Simulation summary

Calculations on FeCsO₂ (Cc) with HSE06 yield an enthalpy of formation of -1.74 eV/atom.